Formula  Space group  Method  Magnetic moment per atom [μB/atom]
MnRb₂Cl₄  I4/mmm  r2SCAN+rVV10  0.00